Computed values

Within r2SCAN, AuAgYCa in F-43m is found to have a calculated energy band gap of 0.00 eV.

Within r2SCAN, rhombohedral boron carbide is found to have an effective longitudinal optical phonon frequency of 123 meV.

Within r2SCAN+rVV10, P213 CoSi(100) on Fm-3m TiC(100) is found to have a work per unit area to separate the interface into two free surfaces of 3.55 J/m2, a minimum distance across the interface d_min of 1.94 angstrom and a work function of the film minus that of the substrate of -0.0309 eV.

ThTl4Se4 in C2/m was studied in r2SCAN+rVV10, where its electron effective mass me* along the b direction equals 0.51 m0, its electron effective mass along a direction 7° from [10−1] equals 0.87 m0 and its electron effective mass along a direction 11° from [101] equals 1.9 m0.

Within r2SCAN, Al3PtTi2 in Cmmm is found to have a modulus of rigidity (G) of 83.1 GPa, an elastic modulus of 209 GPa, a ν of 0.26, a density of 6.69 g/cm3, a bulk modulus −V(∂P/∂V) of 144 GPa and a universal anisotropy factor AU of 0.69.

Within r2SCAN, the (001) surface of FeB-type TiSi in Pnma is found to have a surface energy of 2.00 J/m2.

Within r2SCAN, the (111) WScC2 surface in Pnma is found to have a work function Φ of 4.09 eV.

Within r2SCAN, Nb on Ga2AsP(001) is found to have an areal energy density of the interface of -0.05 J/m2.

Within r2SCAN+U, fairfieldite (Ca2Mn(PO4)2·2H2O) is found to have a C45 of 0.3 GPa, a C46 of 2.5 GPa and a C56 of 3.2 GPa.

HfGa2ZnN4 in I-42m was studied in TASK, where its conduction-band effective mass equals 0.37 m0.

Within r2SCAN+rVV10, YPd3 (100) on tetragonal BaTiO3 (100) (remark: this method failed a lab check: work of separation) is found to have a work per unit area to separate the interface into two free surfaces of 2.70 J/m2.

Within r2SCAN, Ru2LaSb2 in P4/nmm is found to have a modulus of rigidity (G) of 44.4 GPa, an elastic modulus of 120 GPa, a ν of 0.35, a density of 8.97 g/cm3, a bulk modulus −V(∂P/∂V) of 133 GPa and a universal anisotropy factor AU of 0.02.

Within r2SCAN, the (001) surface of Cu4Ga3AlSe8 in P1 (ending in Se over Ga, Se, Ga, Se, Cu, Se, Cu, Se and Ga, from the bulk band edges) is found to have a surface ionization potential of 5.14 eV.

Within r2SCAN+rVV10, Ca2SrTe3 in Immm (temperature: 600 K) is found to have a κL along a in a single 100 nm grain of 2.2 W/(m K), a lattice contribution to the thermal conductivity along b within one grain of size 100 nm of 2.6 W/(m K) and a lattice thermal conductivity along the c axis within a single 100 nm grain of 2.0 W/(m K).

V4SrNa2O12 in P4/nbm was studied in r2SCAN, where its ΔEf equals -2.67 eV atom⁻¹.

Within rev-vdW-DF2, SiCO4 in I-4 is found to have a density of 2.77 g/cm3 and an energy above the convex hull of competing phases of 224 meV atom⁻¹.

Within WC, VTiO3 in Pm-3m (remark: not the ground state) is found to have a DOS within ~0.2 eV of EF of 0.749 states/eV per atom, an electron spin polarization in an energy window around EF of 99.54 % and a largest on-site spin moment of 2.620 μ_B.

Sn2Pt2Sr3 in Pbcm was studied in r2SCAN, where its ΔEf equals -0.93 eV atom⁻¹.

Experimentally, YH2 (Fm-3m) has a formation enthalpy of -226 kJ/mol, or -0.781 eV/atom (from hydrogen-saturated metal and H2 gas, van't Hoff plot). Within r2SCAN, δ-yttrium dihydride is found to have a ΔEf of -0.81 eV atom⁻¹.

Within r2SCAN+rVV10 shifted to the HSE06 gap, Bi2Sn2RbCs in P3m1 is found to have an ordinary index no at 589 nm (E ⊥ c) of 4.38 and a refractive index along the c axis at 589 nm of 3.20.

Fr6At2Br3 in C2/m was studied in r2SCAN+rVV10, where its total spin magnetic moment with spin-orbit coupling equals 0.94 μB per formula unit.

Sc5AgS8 in F-43m was studied in r2SCAN, where its rms vibrational amplitude of silver along a single axis at T = 0 K equals 0.047 angstrom, its rms vibrational amplitude of scandium along a single axis at T = 0 K equals 0.049 angstrom and its rms vibrational amplitude of sulfur along a single axis at T = 0 K equals 0.052 angstrom.

BiOI/In2Se3-tet bilayer was studied in HSE06 with r2SCAN's spin-orbit shift, where its calculated band gap Eg of the bottom layer equals 1.50 eV and its calculated band gap Eg of the top layer equals 2.01 eV.

Within r2SCAN, CaPdAgSn in F-43m is found to have a minimum silver–tin bond distance d_min of 2.97 angstrom, a minimum calcium–palladium bond distance d_min of 2.97 angstrom and a minimum palladium–tin bond distance d_min of 2.97 angstrom.